Computed values

| Crystal | Space group | System | Functional | Remark | Result | measured |
|---|---|---|---|---|---|---|
| I41/amd Sn(100) on F-43m VFeSb(110) | - | - | r2SCAN+rVV10 | - | shortest interfacial contact distance 2.65 Å; interface dipole potential -0.07 eV | - |
| gallium oxide | R3m, No. 160 | - | DFT-r2SCAN | - | pressure derivative of the band gap 41.4 meV/GPa; theoretical dE_g/d ln V -8.84 eV; theoretical logarithmic volume derivative of the minimum direct bandgap -8.84 eV; bulk modulus B 213 GPa | Ga2O3 (β, C2/m): bulk modulus = 202 GPa |
| FeCo4Ni2Pd | Pm | - | DFT-PBEsol | - | cell volume per atom 11.2 A^3/atom | - |
| AcZn$_2$VN$_4$ | I$\bar{4}$2m, No. 121 | - | DFT-r2SCAN | - | energy above hull (E$_{hull}$) 0.0 meV/atom; cohesive energy E$_c$ 4.62 eV per atom; density 7.28 g/cm^3; formation enthalpy with spin-orbit coupling -0.836 eV per atom | - |
| Fm-3m TaC(100) on P-3m1 HfSe2(0001) | - | - | r2SCAN+rVV10 | this method failed a lab check: work of separation | interfacial work of separation 0.87 J/m^2 | - |
| Y$_2$MgSn | P4/mmm, No. 123 | - | DFT-r2SCAN | - | imaginary dielectric function ε$_2$ (interband only) at 0.5 eV 21; imaginary dielectric function ε$_2$ (interband only) at 0.75 eV 22; imaginary dielectric function ε$_2$ (interband only) at 1 eV 23; imaginary dielectric function ε$_2$ (interband only) at 1.25 eV 20; imaginary dielectric function ε$_2$ (interband only) at 1.5 eV 18; imaginary dielectric function ε$_2$ (interband only) at 2 eV 16 | - |
| BaNiCrS$_3$ | Cmcm, No. 63 | - | DFT-r2SCAN | - | Ni quadrupolar coupling magnitude 36.2 MHz; position of the highest-frequency peak in the nickel NQR spectrum 18.1 MHz; main component V$_{zz}$ of the EFG tensor at Cr 1.49 ×10²¹ V/m²; η of the EFG at Cr 0.44; Cr quadrupolar coupling magnitude 5.40 MHz; position of the highest-frequency peak in the chromium NQR spectrum 2.78 MHz | - |
| RhSbSe | P213 | - | DFT-r2SCAN | signs depend on the cell's orientation | electronic term of the EO tensor element r$_{41}$ 0.16 pm/V | - |
| Mg$_2$CdZn$_2$Se$_5$ | R3m, No. 160 | (11$\bar{2}$0) surface, t$_{film}$ = 6.2 Å | DFT-HSE06 | - | surface energy per unit area 0.41 J/m^2 | - |
| 4H-silicon carbide | P6$_3$mc, No. 186 | interstitial fluorine atom (F$_\text{i}$) | r2SCAN with HSE06 band edges | - | (+1/−1) thermodynamic transition level above the valence band edge 1.00 eV; (+1/−1) thermodynamic transition level below the conduction band edge 2.15 eV | - |
| CrH$_2$C$_4$PO$_4$ | Cmce, No. 64 | - | DFT-HSE06 | - | theoretical direct gap E$_g$^dir 3.14 eV; theoretical band gap with SOC 3.14 eV | - |
| Cu$_3$SnSeS$_3$ | Cm, No. 8 | - | DFT-r2SCAN | - | plasma frequency ω$_p$ 2.89 eV; r.m.s. Fermi speed 3.58 ×10⁵ m/s; ρ$_0$ × λ 22.4 ×10⁻¹⁶ Ω m²; lowest Drude plasma frequency 2.82 eV; ħω_p (max) 2.97 eV; resistivity scaling figure of merit ρλ for the best axis 21.4 ×10⁻¹⁶ Ω m² | - |
| BaSrLa$_2$Au$_4$Sn$_4$ | C2/m, No. 12 | - | DFT-r2SCAN | - | electronic density of states near the Fermi level (within about 0.4 eV) 0.477 states/eV per atom; maximum phonon frequency at Γ (simulation cell) 163.9 cm-1 | - |
| Mg$_3$TaIr$_4$ | P4/mmm, No. 123 | - | DFT-r2SCAN | - | absorption cross section per particle volume (C$_{abs}$/V) for a small sphere immersed in water, 400 to 700 nm 13 μm²/μm³; absorption cross section per particle volume (C$_{abs}$/V) for a small sphere immersed in water, 700 to 1350 nm 5.9 μm²/μm³ | - |
| CsCoScCl6 | C2 | - | r2SCAN+U+rVV10 | - | hole effective mass along the b axis 4.7 m_0; hole effective mass along a 6.6 m_0; hole effective mass along the c axis 17 m_0 | - |
| Li$_2$CrCl$_4$ | C2/c, No. 15 | - | r2SCAN+U | - | pressure derivative of the band gap -80.7 meV/GPa; theoretical dE_g/d ln V 2.32 eV; theoretical logarithmic volume derivative of the minimum direct bandgap 2.05 eV; slope of ln(magnetic moment) vs. ln(volume) 0.08; bulk modulus B 28.7 GPa | - |
| aluminum sulfide | Cmc2$_1$, No. 36 | - | r2SCAN+rVV10 and r2SCAN | - | frequency of the strongest IR mode 350 cm-1; intensity of the strongest infrared line 607 km/mol; total IR intensity 2718 km/mol; highest polar longitudinal optical phonon frequency 563 cm-1 | - |
| Sn3S5Te | P3m1 | - | optB88-vdW | - | theoretical band-gap energy 0.00 eV | - |
| ScZn$_2$ | P6/mmm, No. 191 | - | PET-OMAD-S (machine-learned potential) | - | G$_{Hill}$ 52.57 GPa; Young's modulus E in the Hill approximation 129.8 GPa; C11 181.6 GPa; C12 50.48 GPa; C13 43.34 GPa; C33 114.6 GPa | - |
| Na$_3$Cd$_2$SbS$_6$ | C2/m, No. 12 | - | r2SCAN shifted to the HSE06 gap | - | theoretical absorption onset energy minus bandgap 0.30 eV; energy at which direct absorption first reaches 10 per micrometre 2.56 eV; α$_{direct}$ at λ = 589 nm 2.3 per μm; photovoltaic efficiency limit of a 0.5 μm film from direct optical transitions 19.4 % | - |
| Ba$_2$NiO$_4$ | I4/mmm, No. 139 | temperature: 300 K | r2SCAN+U | - | phonon frequency at which cumulative κ$_{lat}$ reaches 50% of the total 62 cm-1; phonon frequency at which cumulative κ$_{lat}$ reaches 90% of the total 210 cm-1 | - |
| AgV$_3$O$_8$ | P2$_1$/m, No. 11 | - | DFT-r2SCAN | has imaginary modes | electronic contribution to the dielectric constant 6.14; refractive index 2.48; n$_{max}$ − n$_{min}$ 0.438; reflectance in the transparent region below the gap 0.181; electronic polarisability 22.5 Å³ per formula unit; highest polar longitudinal optical phonon frequency 1018 cm-1 | - |
| BaPdPtGa | R3m, No. 160 | - | DFT-r2SCAN | - | DOS at the Fermi level 0.44 per eV per atom | - |
| IrPdCuGa | F-43m | - | HISS | - | electronic density of states near the Fermi level (within about 0.2 eV) 0.247 states/eV per atom; average electron speed at the Fermi level 7.920 10⁵ m/s | - |